{"compound": "CuCo2Sn", "space_group": "P4/mmm", "method": "r2SCAN meta-GGA", "remark": "doubtful: it relaxed to a cell whose proportions differ from the given one's by over 8%", "longitudinal wave speed cL in a polycrystal [km s⁻¹]": 4.921, "isotropic aggregate VS [km s⁻¹]": 2.585, "Debye temperature from elastic constants [K]": 361.4}